Simulation summary

Calculations on calcium disulfide [I4/mcm] with r2SCAN meta-GGA yield a principal EFG component Vzz at the Ca site of 0.046 ×10²¹ V/m², a η of the EFG at Ca of 0.00, a Ca NQCC (absolute value) of 0.045 MHz, a highest NQR transition frequency for Ca of 0.010 MHz, a principal EFG component Vzz at the S site of 26.1 ×10²¹ V/m² and a η of the EFG at S of 0.02.

Calculations on Ru(0001) on NbN(110) (rock salt structure) with r2SCAN+rVV10 yield a W_sep of 4.29 J m⁻², a work of adhesion (capped at twice the metal surface energy) of 4.29 J m⁻², a wetting angle θ of 71.1 ° and an equilibrium interface separation deq of 2.06 Å.